Simulation summary

Q: What does r2SCAN give for PtGeO3 (No. 148)?
A: The unit-cell volume (hexagonal axes, 90 atoms) is 1648 Å³ and the volume per atom is 18.31 Å³.

Task: estimate the PET-OMat-S (machine-learned potential) result for Sc5GaN6 (No. 187).
Answer: volume of the conventional unit cell (Z = 1) 159.3 Å³

Task: estimate the PBEsol result for Au2CuIn (P3m1).
Answer: cell volume 67.95 Å³, number of formula units Z 1 and volume per atom 16.99 Å³

Task: estimate the MACE-MPA-0 (machine-learned potential) result for Sn4Au2Co (No. 12).
Answer: volume of the unit cell (14 atoms) 311.2 Å³ and volume per atom 22.23 Å³